When Cs3VOF5 in I4mm is calculated with r²SCAN+U, the vanadium electric field gradient (Vzz) is 0.92 ×10²¹ V/m², the EFG asymmetry parameter η at the V site is 0.00, the V quadrupolar coupling magnitude is 1.15 MHz, the highest V NQR frequency is 0.247 MHz, the oxygen electric field gradient (Vzz) is -2.58 ×10²¹ V/m² and the EFG asymmetry parameter η at the O site is 0.00.
We ran r²SCAN+rVV10 on the barium calcium yttrium telluride Ba₂CaYTe₄ in P2/m and found that its calcium electric field gradient (Vzz) is 0.34 ×10²¹ V/m², its EFG asymmetry parameter η at the Ca site is 0.36, its Ca quadrupolar coupling magnitude is 0.336 MHz, its highest Ca NQR frequency is 0.071 MHz, its yttrium electric field gradient (Vzz) is -0.69 ×10²¹ V/m² and its EFG asymmetry parameter η at the Y site is 0.77.
When MgAlON in Pca2₁ is calculated with r²SCAN, the nitrogen electric field gradient (Vzz) is -0.57 ×10²¹ V/m², the EFG asymmetry parameter η at the N site is 0.83, the N quadrupolar coupling magnitude is 0.279 MHz and the highest N NQR frequency is 0.268 MHz.
When barium tetrahydroaluminate in R3̄m is calculated with r²SCAN, the barium electric field gradient (Vzz) is -2.02 ×10²¹ V/m², the EFG asymmetry parameter η at the Ba site is 0.00, the Ba quadrupolar coupling magnitude is 11.5 MHz, the highest Ba NQR frequency is 5.77 MHz, the aluminum electric field gradient (Vzz) is -0.61 ×10²¹ V/m² and the EFG asymmetry parameter η at the Al site is 0.00.
We ran r²SCAN on ZrPd6Sb in P4/mmm and found that its zirconium electric field gradient (Vzz) is -4.72 ×10²¹ V/m², its EFG asymmetry parameter η at the Zr site is 0.00, its Zr quadrupolar coupling magnitude is 20.1 MHz, its highest Zr NQR frequency is 6.03 MHz, its antimony electric field gradient (Vzz) is 1.98 ×10²¹ V/m² and its EFG asymmetry parameter η at the Sb site is 0.00.
When Sr₂Cu₃ intermetallic in P3̄m1 is calculated with r²SCAN+rVV10, the strontium electric field gradient (Vzz) is -4.13 ×10²¹ V/m², the EFG asymmetry parameter η at the Sr site is 0.00, the Sr quadrupolar coupling magnitude is 30.5 MHz and the highest Sr NQR frequency is 5.08 MHz.
We ran r²SCAN on the zirconium copper silicide Zr₃Cu₄Si₆ in I4/mmm and found that its copper electric field gradient (Vzz) is -0.97 ×10²¹ V/m², its EFG asymmetry parameter η at the Cu site is 0.19, its Cu quadrupolar coupling magnitude is 5.15 MHz and its highest Cu NQR frequency is 2.59 MHz.
We ran r²SCAN+rVV10 on C10H22Cl4Cu2N2 in P21/c and found that its nitrogen electric field gradient (Vzz) is 1.80 ×10²¹ V/m², its EFG asymmetry parameter η at the N site is 0.99, its N quadrupolar coupling magnitude is 0.888 MHz, its highest N NQR frequency is 0.885 MHz, its copper electric field gradient (Vzz) is 11.2 ×10²¹ V/m² and its EFG asymmetry parameter η at the Cu site is 0.06.